| Crystal | Space group | Functional | Remark | Result |
|---|---|---|---|---|
| Rh7Tl | Fm-3m | WC | - | cell volume (Z = 4) 466.9 Å³; volume per atom 14.59 Å³ |
| stannite-type SnCdCu₂Te₄ | - | N12 | - | cell volume 477.9 Å³; number of atoms in the cell 16 |
| demicheleite-(Cl) (bismuth sulfide chloride) | - | B3LYP | it relaxed far from the starting structure | cell volume 409.8 Å³; number of atoms in the cell 12; volume per atom 34.15 Å³ |
| BiIrTe | #198 | LAK | - | cell volume 297.4 Å³; number of atoms in the cell 12; volume per atom 24.79 Å³ |